Computed values

Compound & Space group & Theory & Remark & Result \\
\hline
CsCuPTeSe$_2$ & P2$_1$/c & r2SCAN & - & unit cell volume 739.7 Å³; number of atoms in the cell 24; volume per atom 30.82 Å³ \\
TiMo2 & Cmcm & PBEsol & - & unit cell volume (12 atoms) 184.1 Å³ \\
Li$_3$NpN$_3$ & Pm$\bar{3}$m & r2SCAN & - & unit cell volume 80.29 Å³; number of atoms in the cell 7 \\
TbDyAg$_2$Te$_4$ & Cmm2 & r2SCAN+rVV10 & - & unit cell volume 466.6 Å³; number of formula units Z 2 \\
Zr4Nb2C5As & P63/mmc & r2SCAN & - & unit cell volume 323.3 Å³; number of formula units Z 2 \\
CsCl-type SbIn & - & PBE & - & unit cell volume 54.97 Å³; number of atoms in the cell 2 \\
rock-salt BaTe & - & SevenNet-0 (machine-learned potential) & - & unit cell volume 354.2 Å³; number of atoms in the cell 8; volume per atom 44.28 Å³ \\
AuCu3-type YIn3 & Pm-3m & LDA & - & unit cell volume 91.76 Å³; number of formula units Z 1 \\
TiMo$_3$Sn$_2$ & P4$_2$/mmc & r2SCAN & - & unit cell volume 414.2 Å³; number of formula units Z 4 \\
CdPSe$_3$ & R$\bar{3}$ & PET-OMat-S+D3(BJ) (machine-learned potential) & - & unit cell volume (hexagonal axes, Z = 6) 730.5 Å³ \\
hexagonal Ta$_2$N & P$\bar{3}$1m & LDA & - & unit cell volume 115.5 Å³; number of formula units Z 3 \\
HoRh & Pm$\bar{3}$m & HSE06 & - & unit cell volume (Z = 1) 38.70 Å³; volume per atom 19.35 Å³ \\
LaRu2Al2 & I4/mmm & r2SCAN & - & unit cell volume 191.4 Å³; number of atoms in the cell 10; volume per atom 19.14 Å³ \\
Hf3SiO8 & Immm & SevenNet-l3i5 (machine-learned potential) & - & unit cell volume 275.6 Å³; number of formula units Z 2 \\
CaY$_2$Cu$_2$AgIn$_3$ & Amm2 & r2SCAN & - & unit cell volume 396.7 Å³; number of atoms in the cell 18 \\
NbCl$_5$ & Cmcm & r2SCAN+D3(BJ)-ATM & - & unit cell volume 621.9 Å³; number of formula units Z 4 \\
HfNbC$_2$ & P4/mmm & r2SCAN & - & unit cell volume (Z = 1) 47.28 Å³ \\
YSb & F$\bar{4}$3m & r2SCAN & - & unit cell volume 334.3 Å³; number of formula units Z 4 \\
Y$_3$ScAg$_2$ & P4/mmm & PBEsol & - & unit cell volume 147.0 Å³; number of atoms in the cell 6 \\
BaVSi$_2$O$_7$ & I4/m & r2SCAN+U & - & unit cell volume (44 atoms) 571.6 Å³ \\
Ni$_{11}$Ir & P$\bar{3}$m1 & r2SCAN & - & unit cell volume 132.5 Å³; number of formula units Z 1 \\
SrReGe & P4/nmm & r2SCAN & - & unit cell volume (6 atoms) 153.9 Å³ \\
Na6CrFeSi2C2O14 & Pm & r2SCAN & not the ground state & unit cell volume (Z = 1) 298.2 Å³ \\
Cu$_2$HfSSe$_2$ & C2/m & r2SCAN & - & unit cell volume (24 atoms) 485.2 Å³ \\
GeSiBr & P$\bar{3}$m1 & rev-vdW-DF2 & - & unit cell volume (6 atoms) 156.2 Å³ \\
KTaP$_2$ & I$\bar{4}$2d & vdW-DF2 & - & unit cell volume (16 atoms) 515.2 Å³ \\
GaVI$_3$ & Cmcm & r2SCAN+rVV10 & - & unit cell volume (Z = 4) 633.6 Å³; volume per atom 31.68 Å³ \\
CSi$_7$ & Pm & GFN1-xTB (tight binding) & - & unit cell volume (8 atoms) 151.4 Å³; volume per atom 18.92 Å³ \\
Mg$_2$Ge$_2$As$_3$P & C2 & HSE06 & - & unit cell volume 383.8 Å³; number of atoms in the cell 16 \\
Ti$_2$Si$_3$C$_5$ & R3m & PBE & - & unit cell volume (hexagonal axes, Z = 3) 347.1 Å³ \\
Co$_4$Pd$_3$Ru & Immm & PBEsol & - & unit cell volume (Z = 2) 200.2 Å³ \\
tetragonal CeAu4Zn2 & I4/mmm & r2SCAN & - & unit cell volume 262.4 Å³; number of formula units Z 2 \\